DFT results

DFT (PBE) run on InScN2 in P3m1 finished: unit cell volume (4 atoms) = 61.18 Å³
DFT (PBEsol) run on Si2GeC in P-4m2 finished: conventional cell volume = 59.57 Å³, number of atoms in the cell = 4, volume per atom = 14.89 Å³
r2SCAN+rVV10 run on rhenium ditelluride in P-1, no. 2 finished: volume of the unit cell (12 atoms) = 311.8 Å³
DFT (PBEsol) run on Cr2Au in I4/mmm (remark: doubtful) finished: volume of the unit cell (Z = 2) = 79.89 Å³
DFT (r2SCAN) run on As2CoLa in Cmmm, no. 65 finished: unit cell volume = 659.2 Å³, number of atoms in the cell = 32
r2SCAN+rVV10 run on BeHg3S4 in P1, no. 1 finished: unit-cell volume (64 atoms) = 1358 Å³
DFT (r2SCAN) run on Cd4STe5Zn2 in P1, no. 1 finished: unit cell volume = 372.1 Å³, number of atoms in the cell = 12
hybrid DFT (HSE06) run on Pd3Se4 in C2/m finished: unit cell volume (Z = 2) = 272.6 Å³
DFT (LDA) run on Ba4Cl5F3 in P-43m, no. 215 finished: cell volume V (Z = 1) = 318.6 Å³
SevenNet-0 (machine-learned potential) run on Ba2O9SrTi3 in Cm, no. 8 finished: cell volume = 394.4 Å³, number of formula units Z = 2, volume per atom = 13.15 Å³
DFT (PBEsol) run on chalcopyrite InGaP2 in I-42d finished: volume of the conventional unit cell = 361.3 Å³, number of formula units Z = 4
DFT (PBEsol) run on Pb2SeTe in P-3m1 finished: conventional cell volume (8 atoms) = 306.2 Å³
DFT (PBEsol) run on beta-cadmium indium selenide in I-4, no. 82 finished: unit cell volume = 394.9 Å³, number of formula units Z = 2
DFT (r2SCAN) run on Ca5PdCd4 in P4/mmm finished: volume of the conventional unit cell = 263.9 Å³, number of formula units Z = 1, volume per atom = 26.39 Å³
vdW-DF-cx run on CaFNSr in R3m, no. 160 finished: volume of the unit cell (hexagonal axes) = 203.8 Å³, number of formula units Z = 3
DFT (LDA) run on AgMgPtZn in F-43m, no. 216 finished: unit cell volume = 236.7 Å³, number of atoms in the cell = 16, volume per atom = 14.79 Å³